DFT results

[DFT (PBEsol)] lithium antimonide (Li3Sb) [Fm-3m, No. 225]: lowest optical-branch frequency at the BZ center (negative for an imaginary mode) = 178.6 cm-1, αV/3 (300 K) = 32.09 ×10⁻⁶ K⁻¹, average Grüneisen parameter at 300 K = 1.535, heat capacity at 300 K under constant pressure = 91.52 J/(mol K), S at 298.15 K = 107.88 J/(mol K)
[PET-OMAD-S (machine-learned potential)] Ca3NTl [Pm-3m]: lowest optical-branch frequency at the BZ center (negative for an imaginary mode) = 99.15 cm-1, αV/3 (300 K) = 11.74 ×10⁻⁶ K⁻¹, average Grüneisen parameter at 300 K = 1.094, heat capacity at 300 K under constant pressure = 118.05 J/(mol K), S at 298.15 K = 173.75 J/(mol K)
[PET-OMAD-S (machine-learned potential)] Na2O [Fm-3m], at 7.5 GPa: lowest optical-branch frequency at the BZ center (negative for an imaginary mode) = 278.4 cm-1, αV/3 (300 K) = 18.44 ×10⁻⁶ K⁻¹, average Grüneisen parameter at 300 K = 1.524, heat capacity at 300 K under constant pressure = 65.85 J/(mol K), S at 298.15 K = 65.22 J/(mol K); vs experiment: Na2O (Fm-3m) at ambient pressure: heat capacity 69.1 J/(mol K) (298 K), standard entropy 72.8 J/(mol K) (298 K)
[PET-OMAD-S (machine-learned potential)] SrZn5 [P6/mmm, No. 191]: lowest optical-branch frequency at the BZ center (negative for an imaginary mode) = 91.51 cm-1, αV/3 (300 K) = 22.78 ×10⁻⁶ K⁻¹, linear thermal expansion coefficient perpendicular to the c axis at 300 K = 26.24 ×10⁻⁶ K⁻¹, linear thermal expansion coefficient parallel to the c axis at 300 K = 15.85 ×10⁻⁶ K⁻¹, average Grüneisen parameter at 300 K = 1.890, heat capacity at 300 K under constant pressure = 150.60 J/(mol K)
[DFT (PBEsol)] InAl2P2N [I-4m2, No. 119]: lowest optical-branch frequency at the BZ center (negative for an imaginary mode) = 79.65 cm-1, αV/3 (300 K) = 4.374 ×10⁻⁶ K⁻¹, average Grüneisen parameter at 300 K = 0.641, heat capacity at 300 K under constant pressure = 123.72 J/(mol K), S at 298.15 K = 135.30 J/(mol K)
[PET-OMAD-S (machine-learned potential)] LiBeSb [P4/nmm, No. 129]: lowest optical-branch frequency at the BZ center (negative for an imaginary mode) = 38.63 cm-1, αV/3 (300 K) = 26.78 ×10⁻⁶ K⁻¹, linear thermal expansion coefficient perpendicular to the c axis at 300 K = 20.70 ×10⁻⁶ K⁻¹, linear thermal expansion coefficient parallel to the c axis at 300 K = 38.94 ×10⁻⁶ K⁻¹, average Grüneisen parameter at 300 K = 1.589, heat capacity at 300 K under constant pressure = 68.07 J/(mol K)
[DFT (LDA)] zirconium silicate (ZrSiO4) [I41/amd, No. 141]: lowest optical-branch frequency at the BZ center (negative for an imaginary mode) = 123.5 cm-1, αV/3 (300 K) = 2.318 ×10⁻⁶ K⁻¹, average Grüneisen parameter at 300 K = 0.629, heat capacity at 300 K under constant pressure = 99.66 J/(mol K), S at 298.15 K = 84.24 J/(mol K); vs experiment: linear thermal expansion coefficient 4.2 10⁻⁶/K (zircon, 273 to 1273 K, mean linear coefficient), Grüneisen parameter 1.071 (zircon, 298 K), heat capacity 98.4 J/(mol K) (zircon, 298 K), standard entropy 20.2 cal/(mol K) (zircon, 298.15 K)
[DFT (PBEsol)] silicon carbide (SiC) [Imm2, No. 44]: lowest optical-branch frequency at the BZ center (negative for an imaginary mode) = 301.8 cm-1, αV/3 (300 K) = 2.155 ×10⁻⁶ K⁻¹, average Grüneisen parameter at 300 K = 0.562, heat capacity at 300 K under constant pressure = 29.32 J/(mol K), S at 298.15 K = 20.26 J/(mol K); vs experiment: SiC (phase not stated): linear thermal expansion coefficient 4.7 10⁻⁶/K (average), Grüneisen parameter 0.76 (high-temperature value, thermal expansion), heat capacity 26.86 J/(mol K) (298 K), standard entropy 16.6 J/(mol K) (298 K)